Calculated properties

Task: estimate the DFT-LDA result for NbS2 in R-3m, #166.
Answer: cell volume (hexagonal axes, 9 atoms) 166.7 Å³

Task: estimate the DFT (PBE) result for LiB2F7 in P21.
Answer: cell volume 238.4 Å³, number of formula units Z 2 and volume per atom 11.92 Å³